First-principles data

Formula; Space group; Method; Result
ordered Sn0.2Ge0.8O; #139; DFT-PBE; "unit cell volume 363.7 Å³; number of atoms in the cell 20"
Mo3Se5Te; Cm; rev-vdW-DF2; "unit cell volume 386.3 Å³; number of atoms in the cell 18; volume per atom 21.46 Å³"
AcRuGeN; #129; DFT-r2SCAN; "unit cell volume (8 atoms) 147.2 Å³; volume per atom 18.40 Å³"
LaMgNiIn3; Cmcm; DFT-r2SCAN; unit cell volume (24 atoms) 546.5 Å³
Al4NP3; #8; r2SCAN+SOC; "unit cell volume 280.4 Å³; number of atoms in the cell 16"
YMgNi2In4; #38; DFT-r2SCAN; "unit cell volume 318.4 Å³; number of atoms in the cell 16"
zincblende gallium mononitride; -; DFT-PBE; unit cell volume (Z = 4) 97.38 Å³
K2NiF4-type calcium orthosilicate; #139; DFT-PBEsol; "unit cell volume (14 atoms) 147.3 Å³; volume per atom 10.52 Å³"
zincblende SnGe; -; DFT-PBEsol; "unit cell volume 241.5 Å³; number of formula units Z 4"
luzonite-type Ga0.75In0.25N; -; DFT-PBEsol; "unit cell volume (8 atoms) 98.57 Å³; volume per atom 12.32 Å³"
PtCu2Zn; P4/mmm; r2SCAN+rVV10; unit cell volume (4 atoms) 50.84 Å³
chromium sesquioxide; #167; DFT-PBEsol; unit cell volume (hexagonal axes, Z = 6) 279.5 Å³